Computed values

| Crystal | Space group | Method | Result |
|---|---|---|---|
| monoclinic Ga3 Ir2 La3 | C2/m | r²SCAN | Im ε_inter at ħω = 0.5 eV 51; Im ε_inter at ħω = 0.75 eV 43; Im ε_inter at ħω = 1 eV 32; Im ε_inter at ħω = 1.25 eV 27; Im ε_inter at ħω = 1.5 eV 26; Im ε_inter at ħω = 2 eV 20 |
| Pr2Mn3Cu9As7 | P-6 | r²SCAN | Im ε_inter at ħω = 3 eV 15; Im ε_inter at ħω = 5 eV 8.2 |
| orthorhombic Fe1 P1 S1 | Pmn2₁ | r²SCAN | Im ε_inter at ħω = 0.5 eV 15; Im ε_inter at ħω = 0.75 eV 15; Im ε_inter at ħω = 1 eV 9.3; Im ε_inter at ħω = 1.25 eV 7.9; Im ε_inter at ħω = 1.5 eV 8.8; Im ε_inter at ħω = 2 eV 10 |
| rhombohedral Ca1 Ni1 Si2 | R3̄m | r²SCAN | Im ε_inter at ħω = 3 eV 9.2; Im ε_inter at ħω = 5 eV 9.9 |